We ran PBE on CoTa3 in Pm-3n and found that its net magnetization is 0.0 μB per atom.
We ran PBE on ScSbO4 in I4_1md and found that its net magnetization is 0.0 μB per atom.
When Sn3Li11 in Immm is calculated with PBE, the net magnetization is 0.0 μB per atom.
We ran LDA on Zr2MoRu in Fm-3m and found that its net magnetization is 0.0 μB per atom.
We ran r²SCAN+rVV10 on ScSCl in Pmmn and found that its net magnetization is 0.0 μB per atom.
When CuAc2Si2 in Cmcm is calculated with r2SCAN, the net magnetization is 0.2 μB per atom.
We ran r²SCAN+rVV10 on LiZrHTeO6 in P1 and found that its net magnetization is 0.0 μB per atom.
We ran r2SCAN on V3TlO8 in Pc and found that its net magnetization is 0.0 μB per atom.
We ran r²SCAN+rVV10 on Te3S9 in R3 and found that its net magnetization is 0.0 μB per atom.
When InAu3Ca3As2 in P-62m is calculated with r2SCAN, the net magnetization is 0.0 μB per atom.
We ran r²SCAN+rVV10 on Tl3CsTe4 in I422 and found that its net magnetization is 0.0 μB per atom.
We ran r2SCAN on HgY2O4 in P-3m1 and found that its net magnetization is 0.0 μB per atom.
When V2PdHgS4 in C2/m is calculated with r2SCAN, the net magnetization is 0.0 μB per atom.
When Mo3CsS3 in P6_3/m is calculated with r2SCAN, the net magnetization is 0.0 μB per atom.
We ran r2SCAN on titanium oxydifluoride in I4cm and found that its net magnetization is 0.0 μB per atom.
We ran r2SCAN on ScPtBi in F-43m and found that its net magnetization is 0.0 μB per atom.